Crystal; Space group; Method; Remark; Result
Rb2TeBr4; I4/mmm; PET-OMat-S (machine-learned potential); -; unit cell volume (14 atoms) 595.1 Å³
VSn2S6; C2/m; PBE+D3(BJ); -; "unit cell volume 369.3 Å³; number of atoms in the cell 18; volume per atom 20.52 Å³"
MgLaAgIn; F-43m; PET-OMAD-S (machine-learned potential); -; "unit cell volume 389.7 Å³; number of formula units Z 4"
KSmS2; R-3m; r2SCAN+rVV10; -; "unit cell volume (hexagonal axes) 319.3 Å³; number of atoms in the cell 12"
SrZnBiSb; I4/mmm; DFT-r2SCAN; -; unit cell volume (Z = 4) 465.0 Å³
NaO (disodium peroxide); Cmce; DFT-HSE06; -; unit cell volume (16 atoms) 206.9 Å³
quartz-type boron orthophosphate; P3_121; DFT-HSE06; -; unit cell volume (Z = 3) 174.8 Å³
B1 sodium bromide; -; OFR2; -; unit cell volume (Z = 4) 201.7 Å³
Ca2Pd2Sn; Immm; DFT-r2SCAN; -; "unit cell volume (Z = 2) 228.6 Å³; volume per atom 22.86 Å³"
CSe2 (carbon diselenide); P4_2/mnm; vdW-DF; -; unit cell volume (6 atoms) 214.5 Å³
BaLa4Au4; Immm; DFT-r2SCAN; -; "unit cell volume 567.9 Å³; number of formula units Z 2; volume per atom 31.55 Å³"
LaNiO; R-3m; DFT-r2SCAN; -; "unit cell volume (hexagonal axes) 316.6 Å³; number of formula units Z 6"
Bi3O2S3; I4/mmm; r2SCAN+rVV10; -; "unit cell volume (Z = 4) 657.3 Å³; volume per atom 20.54 Å³"
Cd2SeTe; P-4m2; DFT-PBEsol; -; "unit cell volume 124.6 Å³; number of atoms in the cell 4"
Li2PdSi; F-43m; DFT-r2SCAN; -; "unit cell volume 206.2 Å³; number of formula units Z 4"
BaFeSeO6; P312; DFT-r2SCAN; -; "unit cell volume 121.5 Å³; number of formula units Z 1"
B2 YRh; Pm-3m; DFT-r2SCAN; -; unit cell volume (2 atoms) 39.86 Å³
Ta2NbW5; P-4m2; rev-vdW-DF2; -; "unit cell volume 132.3 Å³; number of atoms in the cell 8; volume per atom 16.54 Å³"
Sn2Pt2S3Se3Te2; Pm; MACE-MPA-0 (machine-learned potential); doubtful: it relaxed to a cell whose proportions differ from the given one's by over 8%; unit cell volume (12 atoms) 315.6 Å³
LiNiB; P2_1/c; DFT-r2SCAN; -; "unit cell volume 125.8 Å³; number of formula units Z 4"
Lu2HgSiO6; P2_1/c; r2SCAN+rVV10; -; "unit cell volume 512.0 Å³; number of formula units Z 4"
Nb4TeS7; P3m1; rev-vdW-DF2; -; "unit cell volume 240.6 Å³; number of atoms in the cell 12"
LaCoAs; I4_1md; SevenNet-l3i5 (machine-learned potential); -; "unit cell volume 248.3 Å³; number of atoms in the cell 12"
PdCuAsO; P4/nmm; DFT-HSE06; -; "unit cell volume 135.2 Å³; number of atoms in the cell 8"
MoNi4; I4/m; DFT-r2SCAN; -; "unit cell volume 113.3 Å³; number of atoms in the cell 10"
BaCaZnSe3; Cm; MACE-MPA-0 (machine-learned potential); -; "unit cell volume 1403 Å³; number of atoms in the cell 48"
TiMnRhSi; F-43m; DFT (LDA); -; unit cell volume (Z = 4) 194.4 Å³
Al2S3; Cc; PET-OMAD-S (machine-learned potential); -; "unit cell volume 424.4 Å³; number of formula units Z 4"
YNi3Tl2; Cmmm; DFT-r2SCAN; -; unit cell volume (12 atoms) 214.4 Å³
NiAs-type PtSn; -; DFT-PBE; -; "unit cell volume 83.53 Å³; number of formula units Z 2"
CsH (caesium hydride); P6_3/mmc; r2SCAN+rVV10; -; "unit cell volume (Z = 2) 151.2 Å³; volume per atom 37.79 Å³"
CuPt-ordered In2AsSb; -; DFT-r2SCAN; -; "unit cell volume (hexagonal axes, 12 atoms) 382.1 Å³; volume per atom 31.85 Å³"